First-principles data

Ge7Si2C (R3m, No. 160) (at a pressure of 12 GPa) was studied in r2SCAN meta-GGA, where its volumetric change equals -10.65 %.

Within r2SCAN meta-GGA, HfZrNi2Si4 (P4mm, No. 99) (at a pressure of 6 GPa) is found to have a volumetric change of -3.802 %.

GeSn2Zn3O6 (P4mm, No. 99) (at a pressure of 1 GPa) was studied in r2SCAN+rVV10, where its volumetric change equals -2.923 %.

Within HSE06 hybrid DFT, Cd4HgSe2Te3 (R3m, No. 160) (at a pressure of 1 GPa) is found to have a volumetric change of -2.153 %.

Ag2ZnPbTe4 (I-42m) (at 4 GPa) was studied in r2SCAN meta-GGA, where its volumetric change equals -7.604 %.

Within r2SCAN meta-GGA, In2GaAsSb2 (P-4m2, No. 115) (at a pressure of 8 GPa) is found to have a volumetric change of -11.33 %.

Within r2SCAN meta-GGA, NaLuO2 (P63/mmc, No. 194) (at a pressure of 2 GPa) is found to have a volumetric change of -2.000 %.

Within r2SCAN meta-GGA, Li2BeSiTe4 (I-4, No. 82) (at a pressure of 4 GPa) is found to have a volumetric change of -9.390 %.